| formula | symmetry | case | functional | remark | result |
|---|---|---|---|---|---|
| CuAgSe₆ | C2/m | +1% biaxial strain in the (100) plane | vdW-DF2 | - | DOS near E_F (about ±0.2 eV) 0.351 states/eV per atom |
| Ru₅Si | P2/m | - | r²SCAN | - | DOS near E_F (about ±0.4 eV) 1.001 states/eV per atom |
| Ir₂VTiY | I4̄m2 | on the lattice of YTiNbIr2 | HSE03 | - | DOS near E_F (about ±0.2 eV) 0.561 states/eV per atom |
| BiCaBaF | P4/nmm | - | PET-MAD-S 1.6 (machine-learned potential) | without LO-TO splitting | maximum zone-center phonon frequency (no LO-TO splitting) 225 cm-1 |
| Cs2AgI | Cmcm | - | r²SCAN+rVV10 | - | theoretical electronic band gap 0.00 eV |
| cobalt(II) iodate | P2₁ | - | r²SCAN | - | electron effective mass m* 4.80 mₑ |
| MoW₃Se₄Te₄ | Cm | +2% uniaxial strain along [100] | rev-vdW-DF2 | - | average volume per atom 23.7 A^3/atom |
| calcium scandium silicate garnet | - | - | PBEsol, at the ground state's structure | - | estimated energy separation from the Ce³⁺ 5d state to the conduction band minimum 0.88 eV |
| GaMgSrGe₂ | I4̄m2 | - | r²SCAN | - | stiffness coefficient c11 97.9 GPa; stiffness coefficient c12 27.4 GPa; stiffness coefficient c13 37.7 GPa; stiffness coefficient c33 76.5 GPa; stiffness coefficient c44 16.4 GPa; stiffness coefficient c66 29.3 GPa |
| BeZnO2 | I-42d | +1% biaxial strain in the (100) plane | SCAN+rVV10 | - | theoretical electronic band gap 3.24 eV |
| CsAgSnBr6 | P312 | - | r²SCAN+rVV10 | - | average volume per atom 38.5 A^3/atom |
| Nb₃TiO₆ | R3̄ | - | r²SCAN+U | - | ∂P_a/∂T at constant strain at 300 K 2.3 MPa/K; b-axis thermal pressure coefficient at 300 K 2.3 MPa/K; thermal pressure coefficient along the c axis at 300 K 2.3 MPa/K |